Task: estimate the r2SCAN with HSE06 band edges result for amorphous SiO2 with a W metal gate (remark: a learned potential made the glass; doubtful).
Answer: hole barrier 4.997 eV

Q: What does r2SCAN with HSE06 band edges give for amorphous Al2O3 with a crystalline MoC metal gate (remark: a learned potential made the glass; doubtful)?
A: The hole barrier is 4.015 eV.

Q: What does r2SCAN+rVV10 with HSE06 band edges give for a film of hexagonal Sr(0001) on B1 MgO(100) (remark: this method failed a lab check: a barrier's change between two metals on one substrate)?
A: The hole barrier is 4.69 eV.

Q: What does r2SCAN with HSE06 band edges give for amorphous HfSiO4 with a largely disordered La metal gate, with 2 interfacial O atoms per nm² (remark: a learned potential made the glass; doubtful)?
A: The hole barrier is 5.204 eV.